First-principles data

Calculations on NaCuTiS$_3$ in Pnma with r2SCAN+rVV10 yield a formation energy from the elements of -1.25 eV per atom. Calculations on BaPtZnIn in R3m with PET-OMAD-S (machine-learned potential) yield a formation energy from the elements of -0.51 eV per atom. With PET-OMat-S (machine-learned potential), we obtain for Ge$_4$S$_3$Te in C2/c (remark: doubtful: it relaxed to a cell whose proportions differ from the given one's by over 8%) a formation energy from the elements of -0.16 eV per atom. With PET-OMat-S (machine-learned potential), we obtain for MgAl2Te4 in P-42m a formation energy from the elements of -0.57 eV per atom. Calculations on Pd$_5$S$_2$ in C2/c with DFT-r2SCAN yield a formation energy from the elements of -0.24 eV per atom. With DFT-r2SCAN, we obtain for Mg2ZnSb2 in Ibam a formation energy from the elements of -0.30 eV per atom. Calculations on Cs2BaUSe4 in P2/m with r2SCAN+rVV10 yield a formation energy from the elements of -1.78 eV per atom. With RPBE, we obtain for KTP-type KTiO(AsO$_4$) a formation energy from the elements of -2.00 eV per atom. Calculations on Ba$_2$SrZn$_3$F$_{12}$ in R$\bar{3}$m with DFT-r2SCAN yield a formation energy from the elements of -3.35 eV per atom. Calculations on Li$_2$TlAsO$_4$ in I$\bar{4}$2m with MACE-MPA-0 (machine-learned potential) yield a formation energy from the elements of -1.68 eV per atom. With r2SCAN+rVV10, we obtain for a randomly mixed alloy of ZnIn$_2$SeTe$_3$ in I$\bar{4}$ a formation energy from the elements of -0.53 eV per atom. With r2SCAN+rVV10, we obtain for Sr$_2$Pb in Pnma a formation energy from the elements of -0.72 eV per atom. Calculations on LiPdH in P4/mmm with DFT-r2SCAN yield a formation energy from the elements of -0.40 eV per atom. With DFT (LDA), we obtain for CaAu$_2$AgZn$_2$ in P$\bar{3}$m1 a formation energy from the elements of -0.42 eV per atom. With DFT-PBEsol, we obtain for Ga$_3$AlN$_2$P$_2$ in Pm a formation energy from the elements of -0.44 eV per atom. With DFT-r2SCAN, we obtain for Sr2CrTaO6 in Fm-3m (spins ferromagnetic) a formation energy from the elements of -3.17 eV per atom. With DFT-r2SCAN, we obtain for Li$_2$PuZr$_2$Se$_6$ in C2/m a formation energy from the elements of -1.62 eV per atom. Calculations on NaAgCaPbCl$_6$ in R3 with PET-OMat-S (machine-learned potential) yield a formation energy from the elements of -1.68 eV per atom. Calculations on ScMgCuAg in F-43m with DFT-r2SCAN yield a formation energy from the elements of -0.21 eV per atom. Calculations on BaMnFeF$_7$ in C2/c with r2SCAN+U yield a formation energy from the elements of -3.24 eV per atom. Calculations on NbFe$_3$ in P6$_3$/mmc with DFT-r2SCAN yield a formation energy from the elements of 0.07 eV per atom. With r2SCAN+D3(BJ)-ATM, we obtain for Be$_2$ScWS$_3$O$_3$ in P1 a formation energy from the elements of -1.84 eV per atom. With DFT-PBEsol, we obtain for OsCu$_5$ in Cmmm a formation energy from the elements of 0.28 eV per atom. Calculations on Sr$_2$FeInO$_5$ in Cmc2$_1$ with r2SCAN+U yield a formation energy from the elements of -2.42 eV per atom.